First-principles data

CdSiP2 chalcopyrite, start: r²SCAN, carriers: electrons | G₀W₀@r²SCAN | G0W0 electron effective mass along the lightest direction: 0.33 m_0 | maximum eigenvalue of the G0W0 electron effective mass tensor: 0.84 m_0 | DOS mass of electrons m_de from G0W0 quasiparticle bands: 0.45 m_0 | assured G0W0 electron DOS effective mass: 0.45 m_0 | G₀W₀ conduction-band complexity factor: 1.1 | assured N_v*K* for electrons from one-shot GW: 1.1
AgCu2Al4 (R-3m), at 4 GPa | EAM (force field) | average volume per atom: 15 Å3/atom
(100)-oriented SrPd4Si surface (Pnma) | r²SCAN | electron work function: 3.6 eV
Sn2Ge2Pb3 (R3m) | GGA-PBEsol | E_form: 0.2 eV per atom
In2S (Cmcm), -4.5% biaxial strain parallel to (001), zero out-of-plane strain | HSE | softest optical mode frequency at q = 0 (negative if unstable): -55.64 cm^-1
Ti3Ni4Al (P4/mmm) | r²SCAN | average volume per atom: 13 Å3/atom
LaPt2Sb2 (P4/nmm) | r²SCAN | absorptive part of the interband relative permittivity at 0.5 eV: 57 | absorptive part of the interband relative permittivity at 0.75 eV: 47 | absorptive part of the interband relative permittivity at 1 eV: 27 | absorptive part of the interband relative permittivity at 1.25 eV: 18 | absorptive part of the interband relative permittivity at 1.5 eV: 17 | absorptive part of the interband relative permittivity at 2 eV: 18
VO2 (Cc) | r²SCAN+U | single-crystal elastic constant C11: 147 GPa | single-crystal elastic constant C12: 85.8 GPa | single-crystal elastic constant C13: 49.9 GPa | single-crystal elastic constant C22: 281 GPa | single-crystal elastic constant C23: 81.9 GPa | single-crystal elastic constant C33: 217 GPa
B4P3Sb (Amm2), -0.75% strain applied along the [001] axis | r²SCAN | energy relative to the unstrained structure: 0.672 meV per atom | axial stress under uniaxial loading (tensile positive): -2.075 GPa
TiAl5Mo3Ni3 (Cmm2) | GGA-PBEsol | density of states within about 0.4 eV of the Fermi energy: 0.668 states/eV per atom | maximum phonon frequency at Γ (simulation cell): 349.3 cm^-1
Cs2LiY(BH4)6 (Fm-3) | r²SCAN | calculated lowest direct bandgap: 5.44 eV
Y3Sc2Cu3 (Immm) | r²SCAN | modulus of rigidity (G): 36.5 GPa | Young's modulus: 92.8 GPa | Poisson's coefficient ν: 0.27 | D_calc: 5.22 g/cm^3 | bulk modulus: 67.4 GPa | elastic anisotropy index Aᵁ: 0.03